Q: What does r2SCAN meta-GGA give for largely disordered Au3Ir on amorphous HfO2 with 4.5 O/nm² between them (remark: a learned potential made the glass)?
A: The workfunction of the detached gate metal is 6.511 eV.